Simulation summary

We ran r²SCAN+rVV10 on the BaSnF6 (11-20) (R-3)/AlP (110) (F-43m) interface and found that its work of separation is 0.876 J m-2, its minimum distance across the interface d$_{min}$ is 1.70 Å and its interface dipole (ID) is -1.05 eV. We ran r²SCAN+rVV10 on P6/mmm NbAu2(10-10) on Pmc21 AlInN2(010) [wurtzite (10-10)] (remark: this method failed a lab check: work of separation) and found that its work of separation is 3.61 J m-2. We ran r²SCAN+rVV10 on TiO(20-1) [C2/m] with a ZrN(100) [Fm-3m] overlayer and found that its work of separation is 1.63 J m-2, its minimum distance across the interface d$_{min}$ is 2.22 Å and its ΔΦ (ZrN relative to TiO) is -0.409 eV. When Fm-3m Co(100) on I4/mcm Fe2B(001) is calculated with r²SCAN+rVV10, the work of separation is 5.48 J m-2, the minimum distance across the interface d$_{min}$ is 2.11 Å and the ΔΦ (Co relative to Fe$_{2}$B) is -1.11 eV.